Computed values

Within r²SCAN, Nb₅RuTi₂ (Pbam) is found to have an absorptive part of the interband relative permittivity at 0.5 eV of 131, an absorptive part of the interband relative permittivity at 0.75 eV of 59, an absorptive part of the interband relative permittivity at 1 eV of 41, an absorptive part of the interband relative permittivity at 1.25 eV of 32, an absorptive part of the interband relative permittivity at 1.5 eV of 27 and an absorptive part of the interband relative permittivity at 2 eV of 24.